First-principles data

formula & symmetry & case & theory & remark & energy of formation [eV] \\
\hline
VMo$_2$ & I4/mmm & neutral C interstitial defect, supercell of 27 atoms, under molybdenum-rich conditions & HSE06 & doubtful: it includes the strain energy of another functional's geometry & -0.1 \\
Ca$_2$Pt$_4$Zn$_3$Ga & P$\bar{4}$m2 & neutral Zn vacancy (4-fold site), 30-atom supercell, referenced to the pure elements & N12 & doubtful: it includes the strain energy of another functional's geometry & 1.3 \\
Sr$_3$Al$_2$Sn$_2$ & Immm & neutral Sr vacancy, Wyckoff 4j, x = 0.5, y = 0, z = 0.18, strontium-rich growth & r²SCAN & - & 2.3 \\
CaAg$_9$In$_2$ & R$\bar{3}$m & neutral Ca vacancy, under calcium-rich conditions & r²SCAN & - & 2.5 \\
CaCu3Rh4O12 & Im-3 & neutral Ca vacancy, Ca-rich & r²SCAN & Another defect let the crystal relax to a form that is 3 meV per atom lower, so the crystal may be unstable, though in a metal so small a gain may come from the sampling of k-points & 7.1 \\
Ba$_2$MgCu$_2$ & P4/mbm & neutral Ba vacancy, 40-atom supercell, referenced to the pure elements & PET-OMat-S (machine-learned potential) & - & 1.7 \\
CoAg$_4$Al$_3$ & R3m & neutral Al antisite on the Ag site (site 1 of 4), 32-atom supercell, referenced to the pure elements & GGA-PBEsol & - & 0.1 \\
Ba$_4$Ni & Fdd2 & neutral Ba vacancy (14-fold site), supercell of 30 atoms, under nickel-rich conditions & r2SCAN+rVV10 & doubtful: it includes the strain energy of another functional's geometry & 2.0 \\
Zn4Sn4O11 & P1 & neutral O vacancy, O-rich & r²SCAN & - & 2.9 \\
Ca$_2$PdAu$_3$In$_2$ & P3m1 & neutral Au vacancy (next to 1 Au, 4 Ca, 3 In and 3 Pd), 32-atom supercell, referenced to the pure elements & r2SCAN+SOC & doubtful: it includes the strain energy of another functional's geometry & 1.2 \\
CaTi4O8 & P-1 & neutral Ca vacancy, Ca-rich & r2SCAN+U & - & 4.6 \\
Sr6ZnIn & C2/m & neutral H interstitial, 32-atom cell, from the pure elements & GGA-PBEsol & - & -0.7 \\
Li$_4$TaNb$_3$O$_{12}$ & R3 & neutral Ta vacancy, under tantalum-rich conditions & r²SCAN & - & 14.4 \\
Hf3Sn2Se5Te5 & P1 & neutral Se vacancy (site 2 of 5), 30-atom cell, from the pure elements & rVV10 & - & -0.1 \\
Ag$_2$CdGeTeSe$_3$ & Cm & neutral Ag vacancy, under silver-rich conditions & r2SCAN+rVV10 & - & 0.2 \\
La14InSn & P4/mmm & neutral La vacancy (site 4 of 5), 32-atom cell, from the pure elements & TM & doubtful: it includes the strain energy of another functional's geometry & 1.8 \\
Sc3GeS2 & Immm & neutral S vacancy, S-rich & r²SCAN & - & 4.7 \\
LaAlSn & I4$_1$md & neutral Al vacancy, under aluminum-rich conditions & r²SCAN & - & -0.1 \\
iridium tetrafluoride & Fdd2 & neutral F vacancy, 16b site (0.12, 0.42, 0.72), under F-rich conditions & r²SCAN & - & 3.1 \\
HfTa$_4$VC$_4$ & R$\bar{3}$m & neutral vanadium antisite on the Hf site, 40-atom supercell, referenced to the pure elements & GGA-PBEsol & - & 1.4 \\
Cd$_3$Hg$_3$S$_5$Te & Cm & neutral S vacancy (site 1 of 3), 36-atom supercell, referenced to the pure elements & r²SCAN & doubtful: it includes the strain energy of another functional's geometry & 1.5 \\
LiAgAl2S4 & I-4 & neutral Al interstitial, 32-atom cell, from the pure elements & r2SCAN+D3(BJ) & - & 4.1 \\
beryllium diphosphide & P2$_1$/c & neutral H interstitial defect, supercell of 24 atoms, under beryllium-rich conditions & r2SCAN+D3(BJ)-ATM & - & 1.8 \\
Ga$_4$BAs$_5$ & I$\bar{4}$ & neutral B interstitial, 40-atom supercell, referenced to the pure elements & GGA-PBEsol & doubtful & 3.2 \\